Computed values

With r2SCAN+rVV10 shifted to the HSE06 gap, we obtain for Fr2PtP2 [Cmcm, #63] a theoretical absorption onset energy minus bandgap of 0.53 eV, a photon energy at which the direct absorption coefficient reaches 10 μm⁻¹ of 2.27 eV, an optical absorption coefficient for vertical transitions at a wavelength of 589 nm of 1.7 per μm and an ideal solar cell efficiency for a 0.5 μm thick absorber with direct absorption only of 17.9 %.
Calculations on K2CdPdO4 [P2/m, #10] with r2SCAN shifted to the HSE06 gap yield a theoretical absorption onset energy minus bandgap of 0.66 eV, a photon energy at which the direct absorption coefficient reaches 10 μm⁻¹ of 3.41 eV, an optical absorption coefficient for vertical transitions at a wavelength of 589 nm of 0.11 per μm and an ideal solar cell efficiency for a 0.5 μm thick absorber with direct absorption only of 10.9 %.
With r2SCAN+rVV10 shifted to the HSE06 gap, we obtain for Cs3Dy2ScTe6 [C2/m, #12] (remark: 4f levels left out) a theoretical absorption onset energy minus bandgap of 0.82 eV, a photon energy at which the direct absorption coefficient reaches 10 μm⁻¹ of 2.72 eV, an optical absorption coefficient for vertical transitions at a wavelength of 589 nm of 0.00 per μm and an ideal solar cell efficiency for a 0.5 μm thick absorber with direct absorption only of 7.4 %.
Calculations on PdTcI6 [C2/m] with r2SCAN+rVV10 shifted to the HSE06 gap yield a theoretical absorption onset energy minus bandgap of 0.20 eV, a photon energy at which the direct absorption coefficient reaches 10 μm⁻¹ of 1.46 eV, an optical absorption coefficient for vertical transitions at a wavelength of 589 nm of 29 per μm and an ideal solar cell efficiency for a 0.5 μm thick absorber with direct absorption only of 26.2 %.
Calculations on La2ZnRuO6 [P21/m] with r2SCAN shifted to the HSE06 gap yield a theoretical absorption onset energy minus bandgap of 0.01 eV, a photon energy at which the direct absorption coefficient reaches 10 μm⁻¹ of 1.92 eV, an optical absorption coefficient for vertical transitions at a wavelength of 589 nm of 14 per μm and an ideal solar cell efficiency for a 0.5 μm thick absorber with direct absorption only of 23.6 %.
With r2SCAN+rVV10 shifted to the HSE06 gap, we obtain for C18H14N2O [C2/c, #15] a theoretical absorption onset energy minus bandgap of 0.03 eV, a photon energy at which the direct absorption coefficient reaches 10 μm⁻¹ of 2.77 eV, an optical absorption coefficient for vertical transitions at a wavelength of 589 nm of 0.00 per μm and an ideal solar cell efficiency for a 0.5 μm thick absorber with direct absorption only of 9.2 %.
Calculations on Tl2LaPuSe4 [P2/m, #10] with r2SCAN+rVV10 shifted to the HSE06 gap yield a theoretical absorption onset energy minus bandgap of 0.44 eV, a photon energy at which the direct absorption coefficient reaches 10 μm⁻¹ of 2.52 eV, an optical absorption coefficient for vertical transitions at a wavelength of 589 nm of 0.00 per μm and an ideal solar cell efficiency for a 0.5 μm thick absorber with direct absorption only of 10.5 %.
Calculations on Rb4OICl [Cmcm, #63] with r2SCAN+rVV10 shifted to the HSE06 gap yield a theoretical absorption onset energy minus bandgap of 0.64 eV, a photon energy at which the direct absorption coefficient reaches 10 μm⁻¹ of 5.73 eV, an optical absorption coefficient for vertical transitions at a wavelength of 589 nm of 0.55 per μm and an ideal solar cell efficiency for a 0.5 μm thick absorber with direct absorption only of 12.6 %.